DFT results

With DFT (LDA), we obtain for trigonal Ca₃STe₂ (space group P3̄m1, no. 164) a conventional cell volume (Z = 1) of 161.3 Å³ and a volume per atom of 26.88 Å³.
Calculations on monoclinic AlSrP₂O₈ (space group C2/m, no. 12) with DFT-PBEsol yield a conventional cell volume of 296.8 Å³ and a number of formula units Z of 2.
Calculations on rhombohedral Al₈Si₃C₉ (space group R3̄, no. 148) with DFT-r2SCAN yield a conventional cell volume (hexagonal axes) of 1306 Å³ and a number of atoms in the cell of 120.
Calculations on rhombohedral Ag₂SiTeO₆ (space group R3, no. 146) with MACE-MPA-0 (machine-learned potential) yield a conventional cell volume (hexagonal axes) of 384.0 Å³ and a number of formula units Z of 3.
With DFT-PBE, we obtain for SnSb2Te4 (space group C2/m) (remark: doubtful: the cells may differ in a second way, such as a distortion that only some of them made, so their differences needn't come from the stated change) a conventional cell volume of 451.3 Å³ and a number of formula units Z of 2.
With DFT (LDA), we obtain for monoclinic In₂Ag₂GeSe₆ (space group Cc, no. 9) a conventional cell volume (Z = 4) of 1077 Å³.
With DFT-r2SCAN, we obtain for tetragonal NbZrC₂ (space group P4/nmm, no. 129) a conventional cell volume (8 atoms) of 96.88 Å³.
Calculations on Li5PSe4Cl2 (space group Amm2) with DFT-r2SCAN yield a conventional cell volume (Z = 2) of 497.3 Å³.
With SCAN, we obtain for cubic CoTiP (space group F4̄3m, no. 216) a conventional cell volume of 158.6 Å³ and a number of formula units Z of 4.
Calculations on monoclinic Be₂Bi₂O₅ (space group C2/c, no. 15) with DFT-HSE06 yield a conventional cell volume of 421.9 Å³, a number of formula units Z of 4 and a volume per atom of 11.72 Å³.
Calculations on Ga2TeSe (space group P4/mmm) with TPSS yield a conventional cell volume of 91.25 Å³, a number of formula units Z of 1 and a volume per atom of 22.81 Å³.
Calculations on KAuSeS (space group Pmc21) with DFT-r2SCAN yield a conventional cell volume (8 atoms) of 211.0 Å³ and a volume per atom of 26.37 Å³.
Calculations on Ca2In3As3 (space group P4mm) with SevenNet-0 (machine-learned potential) yield a conventional cell volume of 196.4 Å³, a number of atoms in the cell of 8 and a volume per atom of 24.55 Å³.
Calculations on NbMoSe2Te2 (space group P3m1) with rev-vdW-DF2 yield a conventional cell volume of 142.4 Å³ and a number of formula units Z of 1.
Calculations on tetragonal TaTl₂SCl₅ (space group I4mm, no. 107) with DFT-HSE06 yield a conventional cell volume of 516.2 Å³ and a number of formula units Z of 2.
With r²SCAN+rVV10, we obtain for Na2BaP2 (space group I4/mmm) a conventional cell volume (Z = 2) of 244.2 Å³.
With r²SCAN+U, we obtain for monoclinic V₅Ti₃O₁₆ (space group Cm, no. 8) a conventional cell volume of 525.6 Å³ and a number of atoms in the cell of 48.
Calculations on tetragonal Al₂RhIrFe₂Hf₂ (space group P4̄m2, no. 115) with DFT-r2SCAN yield a conventional cell volume of 115.4 Å³ and a number of formula units Z of 1.
Calculations on trigonal ordered InAs₀.₅P₀.₅ (space group P3m1, no. 156) with r²SCAN+rVV10 yield a conventional cell volume (4 atoms) of 107.1 Å³ and a volume per atom of 26.76 Å³.
Calculations on PbMgS2 (space group R-3m) with DFT-PBEsol yield a conventional cell volume (hexagonal axes, Z = 3) of 257.7 Å³.
Calculations on skutterudite CoAs3 (space group Im-3) with DFT-r2SCAN yield a conventional cell volume of 550.6 Å³ and a number of formula units Z of 8.
With DFT-PBEsol, we obtain for orthorhombic Ga₂MgGeN₄ (space group Pmm2, no. 25) (remark: doubtful: it relaxed to a cell whose proportions differ from the given one's by over 8%) a conventional cell volume of 93.07 Å³ and a number of formula units Z of 1.
With BEEF-vdW, we obtain for tetragonal InAlZn₂Rh₂Ir₂ (space group P4̄2m, no. 111) a conventional cell volume of 237.3 Å³ and a number of formula units Z of 2.
Calculations on Lu10O11(SeO3)4 (space group P1) with DFT-HSE06 yield a conventional cell volume of 516.5 Å³, a number of formula units Z of 1 and a volume per atom of 13.96 Å³.